Benchmark for beta-Sn (I41/amd)

Electron-phonon coupling
- calculated, DFT (PBEsol): 0.776
- calculated, r2SCAN meta-GGA: 0.787
- calculated, PBEsol + SOC: 0.77
- calculated, Eliashberg theory (on r2SCAN's linear response, with PBEsol's spin-orbit correction): 0.79
- measured: 0.6 (by McMillan's formula)
- measured: 0.72 (tunnelling)

Transverse speed of sound
- calculated, r2SCAN meta-GGA: 1.89 km/s
- measured: 1670 m/s, or 1.67 km/s (298 K, rolled)

Heat capacity at 300 K
- calculated, r2SCAN meta-GGA: 26 J/(K mol Sn)
- measured: 26.8 J/(mol K) (heat capacity, white tin, 293 K)